Calculations on WSe2 [P63mc] with r2SCAN meta-GGA (remark: signs depend on the cell's orientation) yield a second-order nonlinear coefficient d33 of 5.69 pm/V and a second-order nonlinear coefficient d31 of 1.48 pm/V.